First-principles data

Compound; Symmetry; System; Theory; Remark; Result
Mg₃InN₃ (magnesium indium nitride); P2/m; -; r2SCAN; -; calculated least direct gap 1.38 eV
Sc₉HfIn₂ intermetallic; P4/mmm; -; r2SCAN; -; "resistivity times mean free path along worst axis 52.9 ×10⁻¹⁶ Ω m²; spin polarisation of current -5 %"
MnGaSi; P4/nmm; -; r2SCAN; -; volume 14 Å³ per atom
Pd₃BiP (palladium bismuth phosphide); Imma; -; r2SCAN; -; states at Fermi level with spin-orbit coupling 0.40 per eV per atom
LiRuCl₂F₄; P4̄2₁m; -; r²SCAN+SOC; -; orbital moments (spins along c, Cl) 0.006 μB
amorphous zirconium niobium titanium oxide (Zr₀.₅Nb₀.₃₅Ti₀.₁₅O₂.₁₇₅); -; -; r2SCAN; a learned potential made the glass; static dielectric constant 24.3
Cs₂Na₂TiTe₄ (cesium sodium titanium telluride); C222; -; r2SCAN; -; "density 3.709 g/cm³; mean distance to the nearest neighbour 3.021 Å; lattice constant a 7.251 Å; lattice constant b 15.04 Å; lattice constant c 7.145 Å; mean distance from the Na site to its 4 nearest neighbours 3.033 Å"
SrNi₂Cu intermetallic; R3m; -; r2SCAN; -; "unscreened plasma energy of free electrons 4.59 eV; least unscreened plasma energy over polarisations 2.88 eV; lowest plasmon 7.04 eV; plasmonic quality −ε1/ε2 at 633 nm 0.17; sunlight absorbed by an opaque piece 45 %; daylight through a 10 nm film 31 %"
K₃VSe₄ (potassium vanadium selenide); I4̄3m; -; LDA; -; calculated smallest direct gap 0.933 eV
MoFe₂Ni intermetallic; I4̄m2; -; r2SCAN; -; volume 12 Å³ per atom
Pt₆CuSn intermetallic; P4/mmm; -; r2SCAN; -; "reflectance (450 nm) 60 %; reflectance (550 nm) 65 %; reflectance (633 nm) 66 %; reflectance (650 nm) 66 %"
Ba₀.₅Sr₀.₅HfO₃/lead metastannate heterojunction on NdScO₃(001); -; -; a dielectric-dependent hybrid+SOC; this method failed a lab check: barrier for electrons; electron barrier from the first layer into the second -1.975 eV
Rb2SrCr2O8; R-3m; holes; r²SCAN+SOC; -; "Seebeck coefficient at 300 K (doping 1e+18 per cm³) 693 μV/K; Seebeck coefficient at 300 K (doping 1e+19 per cm³) 495 μV/K; Seebeck coefficient at 300 K (doping 1e+20 per cm³) 299 μV/K; Seebeck coefficient at 300 K (doping 1e+21 per cm³) 122 μV/K"
YRh₆Ge₄ (yttrium rhodium germanide); P6̄m2; -; r2SCAN; -; "elastic constant (C11) 303 GPa; elastic constant (C12) 136 GPa; elastic constant (C13) 156 GPa; elastic constant (C33) 275 GPa; elastic constant (C44) 95.6 GPa"
MgFeZn intermetallic; Imma; -; r2SCAN; -; "plasma frequency 2.58 eV; rms Fermi velocity 2.90 ×10⁵ m/s; resistivity times mean free path 23.1 ×10⁻¹⁶ Ω m²; lowest plasma frequency 2.20 eV; highest plasma frequency 2.76 eV; resistivity times mean free path along best axis 18.1 ×10⁻¹⁶ Ω m²"
La₆Al₂GeS₁₄; P3; free carriers (electrons); r²SCAN+SOC; -; "highest power factor over relaxation time (300 K) 11 ×10¹⁰ W/(m K² s); highest power factor over relaxation time (600 K) 15 ×10¹⁰ W/(m K² s); highest power factor over relaxation time (900 K) 15 ×10¹⁰ W/(m K² s)"
Hf3IrSi3; C2/m; -; r2SCAN; -; "states at the Fermi level per eV per atom of its element (Hf 5d) 0.62; states at the Fermi level per eV per atom of its element (Ir 5d) 0.48; states at the Fermi level per eV per atom of its element (Si 3p) 0.13"
Au₇Ga₃ intermetallic; P6₃mc; -; r2SCAN; -; "plasma frequency 4.89 eV; rms Fermi velocity 7.79 ×10⁵ m/s; resistivity times mean free path 17.8 ×10⁻¹⁶ Ω m²; lowest plasma frequency 4.13 eV; highest plasma frequency 5.22 eV; resistivity times mean free path along best axis 15.6 ×10⁻¹⁶ Ω m²"
Sr₂Ca intermetallic; I4/mmm; -; r2SCAN; -; "quadrupole coupling size (Ca) 0.240 MHz; highest NQR line (Ca) 0.051 MHz"
LiSr2NSe; P4/mmm; -; PBEsol; -; "shear modulus (Hill average) 40.22 GPa; Young's modulus (Hill average) 97.00 GPa; elastic constant C11 131.4 GPa; elastic constant C12 28.58 GPa; elastic constant C13 20.25 GPa; elastic constant C33 99.63 GPa"
ScMoB₄ (scandium molybdenum boride); Pbam; -; r2SCAN; -; magnetic moment 0.0 μB per atom
CaCuC₂ (calcium copper carbide); Amm2; -; HSE03; -; calculated band gap 0.0 eV
Cs8Hf5O2H2F30; P-1; -; r²SCAN+rVV10; -; bulk modulus 28 GPa
V4Mo2Ge3C3; C2/c; -; r2SCAN; -; states at the Fermi level 0.66 per eV per atom